Calculated properties

Task: estimate the r²SCAN result for Ca6RuO8 [Fm-3m].
Answer: elastic constant C11 224 GPa, elastic constant C12 58.3 GPa and elastic constant C44 63.9 GPa

Task: estimate the r2SCAN+U result for CuNi3O4 [Cmmm].
Answer: elastic constant C11 369 GPa, elastic constant C12 121 GPa, elastic constant C13 173 GPa, elastic constant C22 245 GPa, elastic constant C23 122 GPa and elastic constant C33 372 GPa

Q: What does r²SCAN give for NiPt3 [Pmmm]?
A: The elastic constant C11 is 398 GPa, the elastic constant C12 is 179 GPa, the elastic constant C13 is 187 GPa, the elastic constant C22 is 300 GPa, the elastic constant C23 is 253 GPa and the elastic constant C33 is 316 GPa.

Q: What does r2SCAN+rVV10 give for Ba3Zn2Sb4 [C2/m]?
A: The elastic constant C11 is 67.9 GPa, the elastic constant C12 is 23.8 GPa, the elastic constant C13 is 17.2 GPa, the elastic constant C22 is 59.9 GPa, the elastic constant C23 is 33.6 GPa and the elastic constant C33 is 66.2 GPa.

Task: estimate the r²SCAN result for half-Heusler LiCdAs [F-43m].
Answer: elastic constant C11 92.0 GPa, elastic constant C12 32.9 GPa and elastic constant C44 37.1 GPa

Q: What does r2SCAN+rVV10 give for C3H12Ga2N2Se7 [P21]?
A: The elastic constant C44 is 5.8 GPa, the elastic constant C55 is 9.1 GPa, the elastic constant C66 is 10.3 GPa, the elastic constant C15 is 2.0 GPa, the elastic constant C25 is -0.4 GPa and the elastic constant C35 is -2.4 GPa.

Task: estimate the r²SCAN result for Sr2PO3N [Pnma].
Answer: elastic constant C11 175 GPa, elastic constant C12 50.8 GPa, elastic constant C13 50.8 GPa, elastic constant C22 141 GPa, elastic constant C23 57.7 GPa and elastic constant C33 164 GPa

Task: estimate the r2SCAN+U result for Ag2Ni2TeO6 [C2/m] (remark: elastically unstable).
Answer: elastic constant C46 5.5 GPa

Q: What does r²SCAN give for V6MnGa [Pm-3]?
A: The elastic constant C11 is 318 GPa, the elastic constant C12 is 91.0 GPa and the elastic constant C44 is 87.3 GPa.

Task: estimate the r²SCAN result for SrPdGa3 [Cmcm].
Answer: elastic constant C11 125 GPa, elastic constant C12 52.1 GPa, elastic constant C13 53.5 GPa, elastic constant C22 133 GPa, elastic constant C23 46.7 GPa and elastic constant C33 114 GPa

Q: What does r²SCAN give for Ca2GaIrO6 [P21/c]?
A: The elastic constant C44 is 102 GPa, the elastic constant C55 is 71.0 GPa, the elastic constant C66 is 77.3 GPa, the elastic constant C15 is -10.6 GPa, the elastic constant C25 is -5.3 GPa and the elastic constant C35 is 9.7 GPa.

Q: What does r2SCAN+U give for ilmenite-type manganese metagermanate [R-3]?
A: The elastic constant C15 is 12.3 GPa.

Task: estimate the r²SCAN result for calcium hexaborate [P21/c].
Answer: elastic constant C11 104 GPa, elastic constant C12 39.9 GPa, elastic constant C13 47.7 GPa, elastic constant C22 145 GPa, elastic constant C23 42.5 GPa and elastic constant C33 128 GPa

Task: estimate the r²SCAN result for Ba4Mg3Ag [P4/mmm].
Answer: elastic constant C11 28.0 GPa, elastic constant C12 12.4 GPa, elastic constant C13 14.2 GPa, elastic constant C33 26.5 GPa, elastic constant C44 13.6 GPa and elastic constant C66 15.9 GPa

Task: estimate the r²SCAN result for scheelite-type potassium pertechnetate.
Answer: elastic constant C16 -4.0 GPa

Q: What does r²SCAN give for SrPt2GaAl [I-4m2]?
A: The elastic constant C11 is 132 GPa, the elastic constant C12 is 74.0 GPa, the elastic constant C13 is 87.1 GPa, the elastic constant C33 is 137 GPa, the elastic constant C44 is 39.7 GPa and the elastic constant C66 is 21.5 GPa.

Q: What does r2SCAN+rVV10 give for AgBiP2Se6 [R-3]?
A: The elastic constant C11 is 67.7 GPa, the elastic constant C12 is 32.7 GPa, the elastic constant C13 is 11.3 GPa, the elastic constant C33 is 28.0 GPa, the elastic constant C44 is 10.1 GPa and the elastic constant C14 is -0.7 GPa.

Task: estimate the r²SCAN result for ScAgIn [P-62m].
Answer: elastic constant C11 151 GPa, elastic constant C12 52.4 GPa, elastic constant C13 70.7 GPa, elastic constant C33 98.4 GPa and elastic constant C44 62.2 GPa

Task: estimate the r2SCAN+rVV10 result for C4H9Cl3Sn [P21/m] (remark: elastically unstable).
Answer: elastic constant C11 15.1 GPa, elastic constant C12 6.5 GPa, elastic constant C13 6.0 GPa, elastic constant C22 11.6 GPa, elastic constant C23 8.4 GPa and elastic constant C33 21.3 GPa

Q: What does r²SCAN give for beta-manganese(II) selenide?
A: The elastic constant C11 is 64.5 GPa, the elastic constant C12 is 45.7 GPa and the elastic constant C44 is 20.4 GPa.

Q: What does r2SCAN+rVV10 give for C9H7N3OS [P-1]?
A: The elastic constant C45 is 1.4 GPa, the elastic constant C46 is 2.5 GPa and the elastic constant C56 is 4.2 GPa.

Task: estimate the r2SCAN+U result for Na2Co(SeO4)2·2H2O [P-1].
Answer: elastic constant C44 24.7 GPa, elastic constant C55 24.0 GPa, elastic constant C66 21.3 GPa, elastic constant C14 5.1 GPa, elastic constant C15 -0.8 GPa and elastic constant C16 -12.2 GPa

Q: What does r2SCAN+rVV10 give for CsLuS2 [P63/mmc]?
A: The elastic constant C11 is 90.1 GPa, the elastic constant C12 is 29.0 GPa, the elastic constant C13 is 27.1 GPa, the elastic constant C33 is 104 GPa and the elastic constant C44 is 28.7 GPa.

Q: What does r2SCAN+U give for BaFe3(PO4)3 [Imma]?
A: The elastic constant C44 is 42.8 GPa, the elastic constant C55 is 50.6 GPa and the elastic constant C66 is 56.4 GPa.

Task: estimate the r2SCAN+U result for LaBi3Ni4O12 [P1].
Answer: elastic constant C45 3.1 GPa, elastic constant C46 -7.0 GPa and elastic constant C56 -4.7 GPa

Task: estimate the r2SCAN+rVV10 result for Ba(AsF6)2 [P1].
Answer: elastic constant C44 5.2 GPa, elastic constant C55 5.9 GPa, elastic constant C66 9.1 GPa, elastic constant C14 0.0 GPa, elastic constant C15 -0.4 GPa and elastic constant C16 -0.2 GPa

Task: estimate the r²SCAN result for CaCu3P2 [C2/m].
Answer: elastic constant C11 184 GPa, elastic constant C12 62.4 GPa, elastic constant C13 71.7 GPa, elastic constant C22 181 GPa, elastic constant C23 56.3 GPa and elastic constant C33 164 GPa

Q: What does r2SCAN+U give for K2NiZr2F12·6H2O [P21/c]?
A: The elastic constant C46 is -2.2 GPa.

Q: What does r2SCAN+rVV10 give for digallium pentatelluride [Cc]?
A: The elastic constant C46 is 0.0 GPa.

Task: estimate the r²SCAN result for Rb2ZnO2 [P21/c].
Answer: elastic constant C11 46.4 GPa, elastic constant C12 21.0 GPa, elastic constant C13 27.2 GPa, elastic constant C22 51.1 GPa, elastic constant C23 26.8 GPa and elastic constant C33 44.1 GPa

Q: What does r²SCAN give for Hf3NiIr2ZnAl2 [Amm2]?
A: The elastic constant C44 is 76.3 GPa, the elastic constant C55 is 109 GPa and the elastic constant C66 is 108 GPa.

Task: estimate the r²SCAN result for YMgGaS4 [Imma].
Answer: elastic constant C11 131 GPa, elastic constant C12 42.8 GPa, elastic constant C13 54.4 GPa, elastic constant C22 130 GPa, elastic constant C23 60.8 GPa and elastic constant C33 112 GPa